DFT results

trirutile Bi₂MgO₆(100)/tetragonal SnO₂(100) junction by r2SCAN+rVV10 with HSE06 band edges -> valence band lineup (Bi₂MgO₆ measured from SnO₂) -0.0394 eV, conduction band lineup (Bi₂MgO₆ measured from SnO₂) -1.82 eV
chalcopyrite AgInTe₂(110)/cubic CdTe(110) junction by r2SCAN+rVV10 with HSE06 band edges -> valence band lineup (AgInTe₂ measured from CdTe) 0.271 eV, conduction band lineup (AgInTe₂ measured from CdTe) -0.224 eV
orthorhombic Y₃TaO₇(100)/pyrochlore Gd₂Sn₂O₇(110) junction by r2SCAN+rVV10 with HSE06 band edges (remark: 4f levels left out) -> valence band lineup (Y₃TaO₇ measured from Gd₂Sn₂O₇) 0.703 eV, conduction band lineup (Y₃TaO₇ measured from Gd₂Sn₂O₇) 1.21 eV
hexagonal BN(0001)/β-Zr₂N₂S(0001) junction by r2SCAN+rVV10 with HSE06 band edges -> valence band lineup (BN measured from Zr₂N₂S) -0.44 eV, conduction band lineup (BN measured from Zr₂N₂S) 3.64 eV
cubic CdTe(110)/tetragonal ZrO₂(100) junction by r2SCAN+rVV10 with HSE06 band edges -> valence band lineup (CdTe measured from ZrO₂) 2.71 eV, conduction band lineup (CdTe measured from ZrO₂) -1.69 eV
Pm-3m ScF3(110) on Pm-3m BaSnO3(100), fit 3 by r2SCAN+rVV10 with HSE06 band edges -> valence band lineup (ScF₃ measured from BaSnO₃) -3.17 eV, conduction band lineup (ScF₃ measured from BaSnO₃) 3.04 eV
cubic KBr(100)/orthorhombic SrZnO₂(101) junction by r2SCAN+rVV10 with HSE06 band edges -> valence band lineup (KBr measured from SrZnO₂) -1.05 eV, conduction band lineup (KBr measured from SrZnO₂) 0.614 eV
orthorhombic BaTiO₃(100)/orthorhombic InGaN₂(100) [wurtzite (11-20)] junction by r2SCAN+rVV10 with HSE06 band edges -> valence band lineup (BaTiO₃ measured from InGaN₂) -1.40 eV, conduction band lineup (BaTiO₃ measured from InGaN₂) 0.52 eV
perovskite GdGaO₃(110)/wurtzite-derived Zn₂PN₃(100) junction by r2SCAN+rVV10 with HSE06 band edges (remark: 4f levels left out) -> valence band lineup (GdGaO₃ measured from Zn₂PN₃) -2.47 eV, conduction band lineup (GdGaO₃ measured from Zn₂PN₃) -0.860 eV
perovskite CaSnO₃(001)/cubic GaAs(110) junction by r2SCAN+rVV10 with HSE06 band edges -> valence band lineup (CaSnO₃ measured from GaAs) -3.69 eV, conduction band lineup (CaSnO₃ measured from GaAs) -0.79 eV
tetragonal Dy₂O₂Te(101)/rhombohedral RbLuO₂(0001) junction by r2SCAN+rVV10 with HSE06 band edges (remark: 4f levels left out) -> valence band lineup (Dy₂O₂Te measured from RbLuO₂) -0.801 eV, conduction band lineup (Dy₂O₂Te measured from RbLuO₂) -4.30 eV
tetragonal AgAuF₄(100)/orthorhombic SrBi₂Ta₂O₉(100) junction by r2SCAN+rVV10 with HSE06 band edges -> valence band lineup (AgAuF₄ measured from SrBi₂Ta₂O₉) 0.52 eV, conduction band lineup (AgAuF₄ measured from SrBi₂Ta₂O₉) -0.91 eV
P63/mmc MoS2(0001) on P63/mmc WS2(0001) by r2SCAN+rVV10 with HSE06 band edges -> valence band lineup (MoS₂ measured from WS₂) -0.232 eV, conduction band lineup (MoS₂ measured from WS₂) -0.290 eV
cubic GaP(110)/monoclinic Cu₂SiSe₃(010) junction by r2SCAN+rVV10 with HSE06 band edges -> valence band lineup (GaP measured from Cu₂SiSe₃) -0.528 eV, conduction band lineup (GaP measured from Cu₂SiSe₃) 0.272 eV
F-43m ZnSe(100) on P42/nmc Zn3P2(001) by r2SCAN+rVV10 with HSE06 band edges -> valence band lineup (ZnSe measured from Zn₃P₂) -0.695 eV, conduction band lineup (ZnSe measured from Zn₃P₂) 0.475 eV
rhombohedral Ba₃Nb₂O₈(0001)/rhombohedral CdCl₂(0001) junction by r2SCAN+rVV10 with HSE06 band edges -> valence band lineup (Ba₃Nb₂O₈ measured from CdCl₂) 3.29 eV, conduction band lineup (Ba₃Nb₂O₈ measured from CdCl₂) 4.62 eV
cubic CdTe(110)/tetragonal CuInSe₂(110) junction by r2SCAN+rVV10 with HSE06 band edges -> valence band lineup (CdTe measured from CuInSe₂) -0.303 eV, conduction band lineup (CdTe measured from CuInSe₂) 0.247 eV
orthorhombic MoO₃(100)/cubic TlBr(110) junction by r2SCAN+rVV10 with HSE06 band edges -> valence band lineup (MoO₃ measured from TlBr) -3.16 eV, conduction band lineup (MoO₃ measured from TlBr) -1.81 eV
hexagonal Li₃As(0001)/hexagonal Si₃N₄(101̄0) junction by r2SCAN+rVV10 with HSE06 band edges -> valence band lineup (Li₃As measured from Si₃N₄) 1.48 eV, conduction band lineup (Li₃As measured from Si₃N₄) -3.22 eV
cubic NaF(100)/cubic SrS(100) junction by r2SCAN+rVV10 with HSE06 band edges -> valence band lineup (NaF measured from SrS) -4.04 eV, conduction band lineup (NaF measured from SrS) 1.38 eV
trigonal La₂O₃(0001)/cubic BAs(111)B junction by r2SCAN+rVV10 with HSE06 band edges -> valence band lineup (La₂O₃ measured from BAs) -2.96 eV, conduction band lineup (La₂O₃ measured from BAs) 0.563 eV
P-6c2 BaTiSi3O9(11-20) on C2/c Ta2O5(100) by r2SCAN+rVV10 with HSE06 band edges -> valence band lineup (BaTiSi₃O₉ measured from Ta₂O₅) -0.36 eV, conduction band lineup (BaTiSi₃O₉ measured from Ta₂O₅) 0.02 eV
rhombohedral B(112̄0)/cubic ZnSe(110) junction by r2SCAN+rVV10 with HSE06 band edges -> valence band lineup (B measured from ZnSe) 1.20 eV, conduction band lineup (B measured from ZnSe) 0.91 eV
SiC(110) (F4̄3m)/chalcopyrite AgGaTe₂(110) junction by r2SCAN+rVV10 with HSE06 band edges -> valence band lineup (SiC measured from AgGaTe₂) -1.16 eV, conduction band lineup (SiC measured from AgGaTe₂) 0.01 eV
ferroelectric orthorhombic HfO₂(110)/fluorite-type UN₂(110) junction by r2SCAN+rVV10 with HSE06 band edges -> valence band lineup (HfO₂ measured from UN₂) -1.86 eV, conduction band lineup (HfO₂ measured from UN₂) 2.83 eV
tetragonal SnO(001)/tetragonal Ba₃SiO₅(001) junction, lattice match 2 by r2SCAN+rVV10 with HSE06 band edges -> valence band lineup (SnO measured from Ba₃SiO₅) 2.21 eV, conduction band lineup (SnO measured from Ba₃SiO₅) -2.49 eV
rhombohedral LaAlO₃(101̄4)/cubic La₂Hf₂O₇(110) junction by r2SCAN+rVV10 with HSE06 band edges -> valence band lineup (LaAlO₃ measured from La₂Hf₂O₇) -0.15 eV, conduction band lineup (LaAlO₃ measured from La₂Hf₂O₇) -0.81 eV
cubic PbTe(110)/cubic CdTe(110) junction, lattice match 2 by r2SCAN+rVV10 with HSE06 band edges -> valence band lineup (PbTe measured from CdTe) 0.296 eV, conduction band lineup (PbTe measured from CdTe) -0.610 eV; vs measured: the interface of PbTe with CdTe: valence band offset = 0.135 eV (in size, (111) face, PbTe on CdTe(111)B, photoemission), conduction band offset = 1.145 eV (in size, (111) face, PbTe on CdTe(111)B, photoemission)
P63/mmc MoSe2(0001) on I-42m Cu2HgSiTe4(110) by r2SCAN+rVV10 with HSE06 band edges -> valence band lineup (MoSe₂ measured from Cu₂HgSiTe₄) -0.58 eV, conduction band lineup (MoSe₂ measured from Cu₂HgSiTe₄) 0.13 eV
cubic Sc₂O₃(100)/tetragonal Ca₂ZnN₂(001) junction by r2SCAN+rVV10 with HSE06 band edges -> valence band lineup (Sc₂O₃ measured from Ca₂ZnN₂) -3.41 eV, conduction band lineup (Sc₂O₃ measured from Ca₂ZnN₂) 0.67 eV
orthorhombic SrCO₃(100)/rhombohedral Ga₂O₃(0001) junction by r2SCAN+rVV10 with HSE06 band edges -> valence band lineup (SrCO₃ measured from Ga₂O₃) 0.616 eV, conduction band lineup (SrCO₃ measured from Ga₂O₃) 2.38 eV
tetragonal TeO₂(110)/monoclinic Nb₂O₅(111) junction by r2SCAN+rVV10 with HSE06 band edges -> valence band lineup (TeO₂ measured from Nb₂O₅) 0.23 eV, conduction band lineup (TeO₂ measured from Nb₂O₅) 0.25 eV